DFT results

Formula; Space group; Case; Method; Remark; ω_max(Γ) [1/cm]
Ag2Sc2S3Se; C2, monoclinic; -; r2SCAN; without LO-TO splitting; 350
Rb2Pd(NO2)2Cl2; Cmce, orthorhombic; -; r2SCAN; "has imaginary modes; without LO-TO splitting"; 1414
RbAlSi; P63/mmc; -; PET-OMAD-S (machine-learned potential); without LO-TO splitting; 418
Ga4Al2As5Sb; P3m1, trigonal; -; PET-OMat-S (machine-learned potential); without LO-TO splitting; 345
CaMg3SiN4; I4_1/a, tetragonal; -; r2SCAN; without LO-TO splitting; 884
RuAu3; Cmmm; on the lattice of RuRh3; BEEF-vdW; without LO-TO splitting; 273
InGa4PSb4; R3m; -; PET-OMat-S (machine-learned potential); without LO-TO splitting; 297
Ba2CdO3; I4/mmm; -; SevenNet-l3i5 (machine-learned potential); without LO-TO splitting; 477
Al6PAs4Sb; P3m1, trigonal; -; r2SCAN; without LO-TO splitting; 436
Ti3Mo2Pt; P4/mmm, tetragonal; under an applied pressure of 4 GPa; r2SCAN; without LO-TO splitting; 308
MnRuAs4; P2/m; -; MACE-MPA-0 (machine-learned potential); without LO-TO splitting; 236
DyFe3B2; P6/mmm, hexagonal; -; PET-OMat-S (machine-learned potential); without LO-TO splitting; 569
Au2AgZn; R-3m, rhombohedral; -; r2SCAN+D3(BJ); without LO-TO splitting; 203
AuAlS2; P42/m; -; PBEsol; without LO-TO splitting; 495
Ba2CdSe2F2; P-4m2, tetragonal; -; PBEsol; without LO-TO splitting; 279
ordered GaP0.2As0.8; R3m, rhombohedral; -; r2SCAN; without LO-TO splitting; 365
CaB2C6; Fmm2; -; r2SCAN; without LO-TO splitting; 1424
Hf2C; P-3m1, trigonal; -; BEEF-vdW; without LO-TO splitting; 555
Zr3AuN; Pm-3m, cubic; -; MACE-MPA-0 (machine-learned potential); without LO-TO splitting; 346
Ag2Te2Se; C2/m, monoclinic; -; optB88-vdW; without LO-TO splitting; 166
MgCd2ZnS4; R3m, rhombohedral; -; r2SCAN; without LO-TO splitting; 378
K2SrGeCl6; R3, rhombohedral; -; MACE-MPA-0 (machine-learned potential); without LO-TO splitting; 230
NaGaBi; C2/m, monoclinic; -; PBEsol; without LO-TO splitting; 196
ScAgO2; P6_3/mmc, hexagonal; -; PET-OMAD-S (machine-learned potential); without LO-TO splitting; 673